Simulation summary

Ca3 Hf1 O5 (Pbca) was studied in r2SCAN meta-GGA, where its magnetic moment equals 0.00 μB per formula unit.
Al1 Sn1 V6 (Pm3̄) was studied in DFT (PBEsol) (remark: other calculations of this phase find no net moment), where its magnetic moment equals 1.17 μB per formula unit.